Calculated properties

We ran r2SCAN with HSE06 band edges on a N atom occupying a S lattice site in kesterite Cu₂GeS₄Zn and found that its acceptor ionization energy (0/1-) is 0.10 eV and its (0/1-) level's depth below the conduction band minimum is 1.81 eV.
We ran HSE06 on Br on Te's site in pyrite-type MgTe2 (Pa-3) and found that its (1+/0) level relative to the valence band maximum is 0.20 eV, its donor ionization energy (1+/0) is 1.62 eV, its acceptor ionization energy (0/1-) is 0.88 eV and its (0/1-) level's depth below the conduction band minimum is 0.93 eV.